{"formula": "Na5O5U", "sg": "C2/m", "xc": "r²SCAN+U", "energy of formation [eV/atom]": -2.35}
{"formula": "ZnTiSb2O6", "sg": "P1", "xc": "r2SCAN", "remark": "signs depend on the cell's orientation", "piezoelectric stress coefficient (e21) [C/m²]": 0.19, "piezoelectric stress coefficient (e22) [C/m²]": -0.64, "piezoelectric stress coefficient (e23) [C/m²]": -0.51, "piezoelectric stress coefficient (e24) [C/m²]": 0.35, "piezoelectric stress coefficient (e25) [C/m²]": -0.06, "piezoelectric stress coefficient (e26) [C/m²]": 0.60}
{"formula": "La2OSe2", "sg": "Ibam", "xc": "r2SCAN", "hole mass (along c) [m_e]": 0.41, "hole mass (along a) [m_e]": 1.0, "hole mass (along b) [m_e]": 2.3}
{"formula": "LaPt3Zn2", "sg": "P6/mmm", "xc": "r2SCAN", "nearest neighbours (Pt–Zn) [Å]": 2.57, "nearest neighbours (La–Zn) [Å]": 3.22}
{"formula": "CaGaZn2", "sg": "Pnma", "xc": "r2SCAN", "density [g/cm³]": 5.32, "energy above competing phases [meV/atom]": 26, "cohesive energy [eV/atom]": 2.35, "states at Fermi level [per eV per atom]": 0.30}
{"formula": "Mg2S3Zn", "sg": "Cc", "case": "native Mg interstitial", "xc": "r²SCAN with HSE06 band edges", "remark": "further charges may be stable", "zero phonon line (hole capture at charge 0) [eV]": 2.75, "relaxation energy (hole capture at charge 0) [eV]": 0.67, "mean phonon energy (hole capture at charge 0) [meV]": 37, "lower bound on the Huang Rhys factor (hole capture at charge 0)": 18.2, "classical barrier to nonradiative capture (hole capture at charge 0) [eV]": 1.60, "emission peak if radiative (hole capture at charge 0) [eV]": 2.07}
{"formula": "Cl6HgPdTl2", "sg": "C2/m", "case": "Pb at the Tl position, 1 out of 6", "xc": "HSE06", "computed widest gap near the Fermi level [eV]": 1.637, "computed gap between filled and empty levels [eV]": 0.240, "net spin moment of the cell [μB]": 1, "largest spin moment on one atom [μB]": 0.364}
{"formula": "O8SrV4", "sg": "C2/m", "xc": "a test of r²SCAN+U's magnetic order (no splitting calculated)", "remark": "not an altermagnet", "mean altermagnetic splitting in HSE06 [eV]": 0.000}